Calculated properties

HSE06+D3(BJ) gives C₆H₈N₂O₂ in P2₁/c a unit cell volume of 313.9 Å³, a number of formula units Z of 2 and a volume per atom of 8.720 Å³.
r2SCAN+U gives F₃Ni₂O in Amm2 a unit cell volume (12 atoms) of 132.0 Å³.
DFT-PBE predicts that Ge₂LaNi₂ in I4/mmm has a unit cell volume of 176.4 Å³ and a number of formula units Z of 2.
r2SCAN+rVV10 predicts that Ba2Ag2HfSe5 in C2/m has a unit cell volume (20 atoms) of 527.0 Å³.
DFT-r2SCAN predicts that In in P6₃/mmc has a unit cell volume (4 atoms) of 105.4 Å³ and a volume per atom of 26.36 Å³.
r2SCAN+rVV10 predicts that HgI₄Mg in P4̄m2 has a unit cell volume (6 atoms) of 240.9 Å³.
DFT-PBEsol predicts that TaTe4 in P4/mcc has a unit cell volume (Z = 2) of 285.1 Å³.
DFT-HSE06 predicts that Sb4S5Te in C2/m has a unit cell volume of 691.5 Å³ and a number of formula units Z of 2.